DFT results

| Crystal | Symmetry | System | Functional | Remark | Result | experiment |
|---|---|---|---|---|---|---|
| IrNbO2Cl4 | C2/m, no. 12 | - | r²SCAN+rVV10 | without LO-TO splitting | highest phonon wavenumber at q = 0 (without LO–TO splitting) 937 1/cm | - |
| CdBr2F8 | P4/mcc, no. 124 | - | r²SCAN+rVV10 | - | density ρ 3.99 g/cm^3; decomposition energy (negative if stable) 21 meV atom⁻¹; energy of cohesion 2.40 eV/atom | - |
| Li2NiF4 (lithium tetrafluoronickelate(II)) | Imma, no. 74 | - | DFT (PBE) | - | net magnetization 0.00 μ_B/atom | - |
| alpha-quartz germania | P3221, no. 154 | (0001) surface plane, t_film = 9.4 Å | PBE+D3(BJ) | - | E_vac − E_CBM 4.87 eV | - |
| Cu2GeSe4 | I-42m, no. 121 | - | DFT (r2SCAN) | - | density ρ 5.42 g/cm^3; decomposition energy (negative if stable) 67 meV atom⁻¹; energy of cohesion 3.33 eV/atom; N(EF) 0.80 per eV per atom | - |
| B2 ruthenium aluminide | Pm-3m, no. 221 | (310) surface plane | DFT (r2SCAN) | - | E_surf 2.71 J/m2 | - |
| tetragonal perovskite BTO | - | +1.6% biaxial strain parallel to (100) | HSEsol | - | calculated minimum direct band gap 3.692 eV | unstrained BaTiO3 (tetragonal, P4mm): smallest direct gap = 3.05 eV (single crystal, 298 K, from k^2 extrapolation, optical absorption edge) |
| Fe2VS4 | Pc, no. 7 | - | r²SCAN+rVV10 | - | density ρ 4.14 g/cm^3; decomposition energy (negative if stable) 42 meV atom⁻¹; energy of cohesion 4.64 eV/atom | - |
| TmTl3 | P4/mmm, no. 123 | - | DFT (r2SCAN) | - | density ρ 11.89 g/cm^3; decomposition energy (negative if stable) 104 meV atom⁻¹; N(EF) 0.66 per eV per atom | - |
| CaAgP | P63/mmc | - | hybrid DFT (HSE06) | - | calculated band gap 0.83 eV | - |
| TiMo3Al2C2 | P3m1, no. 156 | - | DFT (PBEsol) | - | room-temperature resistivity 19.5 μΩ·cm | - |
| SrHF (strontium hydride fluoride) | P-62m, no. 189 | - | r²SCAN, quasi-harmonic to first order | - | mean linear thermal expansion coefficient at room temperature from r2SCAN 18.5 ppm/K; r2SCAN-calculated mean Grüneisen constant at room temperature 1.54 | - |